crystal & symmetry & theory & WF [eV] \\
\hline
Mg$_2$AgGa$_3$(110) & No. 63 & r²SCAN & 3.81 \\
PdHg$_2$Sn(312) & No. 64 & r2SCAN+rVV10 & 4.32 \\